{"formula": "Au₃GaTe₄ (gold gallium telluride)", "sg": "I4̄2m", "xc": "PBEsol", "volume of the conventional unit cell (16 atoms) [Å³]": 469.6}
{"formula": "MnPd₂Pb intermetallic", "sg": "Fm3̄m", "xc": "PBEsol", "volume of the conventional unit cell (Z = 4) [Å³]": 265.9}
{"formula": "ReZrSe₄ (rhenium zirconium selenide)", "sg": "Cmmm", "xc": "r²SCAN", "volume of the conventional unit cell (Z = 2) [Å³]": 288.3, "volume per atom [Å³]": 24.03}
{"formula": "Sc₅InN₆ (scandium indium nitride)", "sg": "C2/m", "xc": "LDA", "volume of the conventional unit cell (Z = 2) [Å³]": 267.0}
{"formula": "MnPd₆Ga₅ intermetallic", "sg": "Cmmm", "xc": "r²SCAN", "volume of the conventional unit cell [Å³]": 349.4, "number of atoms in the cell": 24, "volume per atom [Å³]": 14.56}
{"formula": "Ru2GaP", "sg": "P21", "xc": "PBE", "volume of the conventional unit cell (8 atoms) [Å³]": 111.8}
{"formula": "Ag₂Sn intermetallic", "sg": "P1̄", "xc": "SevenNet-l3i5 (machine-learned potential)", "volume of the conventional unit cell [Å³]": 122.8, "number of formula units Z": 2}
{"formula": "Nb₃Co₂Au₃ intermetallic", "sg": "P4/mmm", "xc": "r²SCAN", "volume of the conventional unit cell [Å³]": 127.9, "number of formula units Z": 1}
{"formula": "FeCl₂F₂", "sg": "Cmmm", "xc": "r2SCAN+U+rVV10", "volume of the conventional unit cell [Å³]": 181.3, "number of formula units Z": 2}
{"formula": "MgY2F8", "sg": "C2/m", "xc": "PBEsol", "volume of the conventional unit cell [Å³]": 282.8, "number of atoms in the cell": 22}
{"formula": "rocksalt LaSb", "xc": "MACE-MPA-0 (machine-learned potential)", "volume of the conventional unit cell [Å³]": 282.8, "number of atoms in the cell": 8, "volume per atom [Å³]": 35.35}
{"formula": "MgZr3", "sg": "Pmm2", "xc": "rev-vdW-DF2", "volume of the conventional unit cell (4 atoms) [Å³]": 89.57}
{"formula": "chalcopyrite ZnGeAs2", "sg": "I-42d", "xc": "r²SCAN", "volume of the conventional unit cell [Å³]": 360.5, "number of formula units Z": 4}
{"formula": "YScAu2Pb2", "sg": "P3m1", "xc": "r²SCAN", "volume of the conventional unit cell [Å³]": 143.3, "number of atoms in the cell": 6}
{"formula": "cubic perovskite SrFeO₃", "sg": "Pm3̄m", "xc": "BEEF-vdW", "volume of the conventional unit cell (Z = 1) [Å³]": 57.99, "volume per atom [Å³]": 11.60}
{"formula": "Cs₂AgAuS₂ (cesium silver gold sulfide)", "sg": "P6̄m2", "xc": "LDA+SOC", "volume of the conventional unit cell (6 atoms) [Å³]": 160.9}
{"formula": "RaCa₂As₂ (radium calcium arsenide)", "sg": "P3̄m1", "xc": "HSE06", "volume of the conventional unit cell [Å³]": 171.5, "number of formula units Z": 1}
{"formula": "Pb(SCN)2", "sg": "C2/c", "xc": "r2SCAN+rVV10", "volume of the conventional unit cell [Å³]": 513.2, "number of formula units Z": 4, "volume per atom [Å³]": 18.33}
{"formula": "L12 TiNi₃", "sg": "Pm3̄m", "xc": "LDA", "volume of the conventional unit cell (4 atoms) [Å³]": 43.61}
{"formula": "RbICl", "sg": "Cm", "xc": "HISS", "volume of the conventional unit cell [Å³]": 558.7, "number of formula units Z": 4}
{"formula": "AgInSe₂ (silver indium selenide)", "sg": "P4₂/m", "xc": "HSE06", "volume of the conventional unit cell [Å³]": 307.2, "number of atoms in the cell": 8}
{"formula": "In₄PAsSb₂", "sg": "Pmm2", "xc": "MS1", "volume of the conventional unit cell (8 atoms) [Å³]": 248.8, "volume per atom [Å³]": 31.10}
{"formula": "LaCu2BiO2Se2", "sg": "Cmm2", "xc": "SevenNet-0 (machine-learned potential)", "volume of the conventional unit cell [Å³]": 866.3, "number of atoms in the cell": 48}
{"formula": "rutile MgF₂", "sg": "P4₂/mnm", "xc": "BEEF-vdW", "volume of the conventional unit cell (Z = 2) [Å³]": 69.84}